| Crystal | Space group | Method | Result |
|---|---|---|---|
| CaPt2Sn | P4/mmm | r2SCAN+SOC | cell volume V 76.01 Å³; number of atoms in the cell 4; volume per atom 19.00 Å³ |
| YVO4 | P4/nbm | r2SCAN | unit-cell volume 140.2 Å³; number of formula units Z 2; volume per atom 11.68 Å³ |
| AgH4WNTe4 | I-4 | r2SCAN+D3(BJ) | unit cell volume 475.5 Å³; number of atoms in the cell 22 |
| HfGeO4 | P21212 | PBEsol | cell volume V 127.6 Å³; number of formula units Z 2 |
| Pt2ZnSn4 | R-3m | PBEsol | volume of the unit cell (hexagonal axes) 450.7 Å³; number of formula units Z 3 |
| PrFeGe2 | Cmcm | PBEsol | volume of the unit cell 285.8 Å³; number of atoms in the cell 16 |
| Mg5S3Se2 | R3m | PET-OMat-S (machine-learned potential) | cell volume (hexagonal axes, 30 atoms) 737.5 Å³; volume per atom 24.58 Å³ |
| Ni8Pd2AlGa5 | I4/mmm | r2SCAN | volume of the conventional unit cell (32 atoms) 386.5 Å³ |